We ran r²SCAN+U (on a learned potential's structures, which DFT didn't relax again where its forces were small, with any size correction from that potential's own relaxations) on Mg3Ge3V2O12 [No. 24] (ion: Li, by: interstitial, directions: 1) and found that its E_m (Li_i, lowest-barrier path) is 3.24 eV.